{"formula": "HgSbP", "sg": "Cm, No. 8", "xc": "rVV10", "conventional cell volume (6 atoms) [Å³]": 174.8}
{"formula": "CaRhC", "sg": "P4₂/mmc, No. 131", "xc": "r²SCAN", "conventional cell volume [Å³]": 100.4, "number of atoms in the cell": 6}
{"formula": "Pd3Pt2NiSiGe2", "sg": "Pm", "xc": "r²SCAN", "conventional cell volume [Å³]": 129.8, "number of formula units Z": 1}
{"formula": "CaCoGa₄", "sg": "Pmma, No. 51", "xc": "r²SCAN", "conventional cell volume [Å³]": 203.6, "number of atoms in the cell": 12, "volume per atom [Å³]": 16.97}
{"formula": "BaZn₄O₅", "sg": "Pmn2₁, No. 31", "xc": "r²SCAN", "conventional cell volume (Z = 2) [Å³]": 272.2, "volume per atom [Å³]": 13.61}
{"formula": "CaZn₃F₈", "sg": "Pm-3m, No. 221", "xc": "r²SCAN", "conventional cell volume [Å³]": 132.8, "number of atoms in the cell": 12, "volume per atom [Å³]": 11.06}
{"formula": "CdHg₅S₆", "sg": "Pm, No. 6", "xc": "Stillinger-Weber (force field)", "conventional cell volume [Å³]": 301.0, "number of formula units Z": 1}
{"formula": "MgCd₂S₂Te", "sg": "P3m1, No. 156", "xc": "r²SCAN", "conventional cell volume [Å³]": 165.9, "number of atoms in the cell": 6, "volume per atom [Å³]": 27.64}
{"formula": "Hg₄SSe₂Te", "sg": "P3m1, No. 156", "xc": "r²SCAN", "conventional cell volume [Å³]": 240.8, "number of formula units Z": 1}
{"formula": "Mg₅In", "sg": "Amm2, No. 38", "xc": "rMS-RPBEl", "conventional cell volume (12 atoms) [Å³]": 282.0}
{"formula": "Cd₃Cu", "sg": "Pmm2, No. 25", "xc": "r²SCAN", "conventional cell volume (4 atoms) [Å³]": 73.93}
{"formula": "CaB₂C₄", "sg": "Amm2, No. 38", "xc": "r²SCAN", "conventional cell volume [Å³]": 158.6, "number of atoms in the cell": 14}
{"formula": "Sb5B24O2N22Br6F", "sg": "P1", "xc": "r²SCAN+rVV10", "conventional cell volume (60 atoms) [Å³]": 836.4}
{"formula": "Na₃LiV₈O₁₆", "sg": "Pm, No. 6", "xc": "PBE+U", "conventional cell volume (28 atoms) [Å³]": 296.5, "volume per atom [Å³]": 10.59}
{"formula": "Cd5SeTe4", "sg": "R3m", "xc": "MACE-MPA-0 (machine-learned potential)", "conventional cell volume (hexagonal axes) [Å³]": 1064, "number of atoms in the cell": 30}
{"formula": "V₄Mo₃", "sg": "R-3m, No. 166", "xc": "r²SCAN+SOC", "conventional cell volume (hexagonal axes, 21 atoms) [Å³]": 297.5}
{"formula": "LiHSe", "sg": "Ama2, No. 40", "xc": "r²SCAN", "conventional cell volume (12 atoms) [Å³]": 220.2, "volume per atom [Å³]": 18.35}
{"formula": "Hf₆Mn₃Ni₂Ir", "sg": "Immm, No. 71", "xc": "r²SCAN", "conventional cell volume (Z = 2) [Å³]": 381.8}
{"formula": "TiAuGa", "sg": "F-43m, No. 216", "xc": "r²SCAN", "conventional cell volume (12 atoms) [Å³]": 221.5}
{"formula": "Ca2MnPd4As3", "sg": "P-4m2", "xc": "r²SCAN", "conventional cell volume [Å³]": 188.2, "number of atoms in the cell": 10, "volume per atom [Å³]": 18.82}
{"formula": "Heusler Pd₂ZrAl", "xc": "r²SCAN0", "conventional cell volume (Z = 4) [Å³]": 262.1}
{"formula": "Na₃LiSe₂", "sg": "P-4m2, No. 115", "xc": "GGA-PBEsol", "conventional cell volume [Å³]": 144.2, "number of atoms in the cell": 6}
{"formula": "chalcopyrite CuInSe₂", "xc": "r²SCAN", "conventional cell volume [Å³]": 393.2, "number of atoms in the cell": 16}
{"formula": "PtNiGe₂", "sg": "Pmc2₁, No. 26", "xc": "PET-OMat-S (machine-learned potential)", "conventional cell volume (8 atoms) [Å³]": 121.9, "volume per atom [Å³]": 15.23}
{"formula": "LiCuSiS₃", "sg": "P4₂/mnm, No. 136", "xc": "r²SCAN+rVV10", "conventional cell volume [Å³]": 482.4, "number of atoms in the cell": 24, "volume per atom [Å³]": 20.10}
{"formula": "Ag₂Cd₂I₅Cl", "sg": "Cm, No. 8", "xc": "GGA-PBEsol", "conventional cell volume [Å³]": 681.1, "number of atoms in the cell": 20}
{"formula": "4H-Ag", "sg": "P63/mmc", "xc": "r²SCAN", "conventional cell volume [Å³]": 69.35, "number of atoms in the cell": 4}
{"formula": "C14 LaOs₂", "xc": "r²SCAN", "conventional cell volume (Z = 4) [Å³]": 230.0}
{"formula": "Pb4SnSe5", "sg": "R-3m", "xc": "GGA-PBEsol", "conventional cell volume (hexagonal axes) [Å³]": 876.1, "number of atoms in the cell": 30}
{"formula": "Zn₂Hg₃Se₂Te₃", "sg": "Cm, No. 8", "xc": "GGA-PBEsol", "conventional cell volume [Å³]": 584.8, "number of atoms in the cell": 20, "volume per atom [Å³]": 29.24}
{"formula": "CoAlB4", "sg": "Cmmm", "xc": "r²SCAN", "conventional cell volume [Å³]": 195.4, "number of formula units Z": 4}
{"formula": "Zr₂AuIn₃", "sg": "R-3m, No. 166", "xc": "vdW-DF-cx", "conventional cell volume (hexagonal axes, Z = 3) [Å³]": 378.2, "volume per atom [Å³]": 21.01}